Hf3Mo2WN6 [R32, No. 155]; GGA-PBEsol; volume of the conventional unit cell (hexagonal axes) 445.7 Å³; number of atoms in the cell 36
cubic RbPbI3 [Pm-3m]; GGA-PBEsol; volume of the conventional unit cell 241.8 Å³; number of atoms in the cell 5; volume per atom 48.36 Å³
LaHO2 [P21/m, No. 11]; mBEEF; volume of the conventional unit cell (Z = 2) 107.4 Å³
LiSrPo3 [Cmcm, No. 63]; r2SCAN+rVV10; volume of the conventional unit cell (20 atoms) 653.2 Å³
ordered In0.5Ga0.5P [Pmmn, No. 59]; GGA-PBEsol; volume of the conventional unit cell (8 atoms) 147.3 Å³
Cs2PtSb2 [Cmcm, No. 63]; HSEsol; volume of the conventional unit cell 762.0 Å³; number of formula units Z 4; volume per atom 38.10 Å³
D022 titanium trialuminide; GGA-PBE; volume of the conventional unit cell 127.4 Å³; number of formula units Z 2; volume per atom 15.92 Å³
SiSn [Fm-3m, No. 225]; GGA-PBE; volume of the conventional unit cell 180.7 Å³; number of formula units Z 4
copper(I) telluride [P43212, No. 96]; vdW-DF3-opt1; volume of the conventional unit cell (Z = 4) 223.6 Å³; volume per atom 18.63 Å³
α-SnCN2H5I3 [Amm2, No. 38]; DFT-LDA; volume of the conventional unit cell (24 atoms) 467.1 Å³; volume per atom 19.46 Å³
lead carbonate [R32, No. 155]; GGA-PBEsol; volume of the conventional unit cell (hexagonal axes, Z = 3) 220.6 Å³
MgZrN2 [R-3m]; B1WC; volume of the conventional unit cell (hexagonal axes, Z = 3) 134.8 Å³
In4AlP4As [R3m, No. 160]; GGA-PBEsol; volume of the conventional unit cell (hexagonal axes) 746.4 Å³; number of formula units Z 3; volume per atom 24.88 Å³
galena (lead sulfide); MACE-MPA-0 (machine-learned potential); volume of the conventional unit cell 218.1 Å³; number of atoms in the cell 8; volume per atom 27.26 Å³
LaZrNi2Ge2 [P-3m1, No. 164]; SevenNet-0 (machine-learned potential); volume of the conventional unit cell 110.9 Å³; number of atoms in the cell 6; volume per atom 18.49 Å³
Fe2RuSi [F-43m]; r²SCAN; volume of the conventional unit cell (Z = 4) 191.4 Å³